Simulation summary

Task: estimate the r²SCAN+rVV10 result for BaLaBi2S6 in P21/c.
Answer: B/G 1.91, P-wave velocity VP 3.98 km/s, vt 2.21 km/s, average sound speed v_avg 2.46 km/s, Debye temperature 249 K and minimal lattice thermal conductivity (k_min) 0.54 W/m-K

Q: What does r²SCAN+rVV10 give for rhombohedral Y₈Si₃Te₃S in R3̄m, rhombohedral (remark: metallic, and in good metals electrons carry most of the heat)?
A: The B/G is 1.55, the P-wave velocity VP is 5.00 km/s, the vt is 2.95 km/s, the average sound speed v_avg is 3.27 km/s, the Debye temperature is 321 K and the minimal lattice thermal conductivity (k_min) is 0.66 W/m-K.

Q: What does DFT-r2SCAN give for hexagonal UCuSn in P6₃/mmc, hexagonal (remark: metallic, and in good metals electrons carry most of the heat)?
A: The B/G is 1.76, the P-wave velocity VP is 3.63 km/s, the vt is 2.06 km/s, the average sound speed v_avg is 2.29 km/s, the Debye temperature is 241 K and the minimal lattice thermal conductivity (k_min) is 0.54 W/m-K.

Q: What does DFT-r2SCAN give for trigonal Y₂Zn₆In in P3̄m1, trigonal (remark: metallic, and in good metals electrons carry most of the heat)?
A: The B/G is 4.14, the P-wave velocity VP is 3.93 km/s, the vt is 1.68 km/s, the average sound speed v_avg is 1.90 km/s, the Debye temperature is 214 K and the minimal lattice thermal conductivity (k_min) is 0.58 W/m-K.

Q: What does DFT-r2SCAN give for tetragonal HfZr₄N₄ in I4/m, tetragonal (remark: metallic, and in good metals electrons carry most of the heat)?
A: The B/G is 1.81, the P-wave velocity VP is 6.84 km/s, the vt is 3.85 km/s, the average sound speed v_avg is 4.29 km/s, the Debye temperature is 538 K and the minimal lattice thermal conductivity (k_min) is 1.4 W/m-K.

Task: estimate the r²SCAN+rVV10 result for BaAg2SnSe3S in P1.
Answer: B/G 2.45, P-wave velocity VP 3.21 km/s, vt 1.65 km/s, average sound speed v_avg 1.85 km/s, Debye temperature 183 K and minimal lattice thermal conductivity (k_min) 0.40 W/m-K

Task: estimate the DFT-r2SCAN result for orthorhombic PtAu₂Al₆ in Immm, orthorhombic (remark: metallic, and in good metals electrons carry most of the heat).
Answer: B/G 2.88, P-wave velocity VP 4.83 km/s, vt 2.35 km/s, average sound speed v_avg 2.65 km/s, Debye temperature 302 K and minimal lattice thermal conductivity (k_min) 0.78 W/m-K

Task: estimate the DFT-r2SCAN result for monoclinic KCd₄V₃O₁₂ in Cc, monoclinic.
Answer: B/G 3.98, P-wave velocity VP 5.00 km/s, vt 2.17 km/s, average sound speed v_avg 2.45 km/s, Debye temperature 303 K and minimal lattice thermal conductivity (k_min) 0.90 W/m-K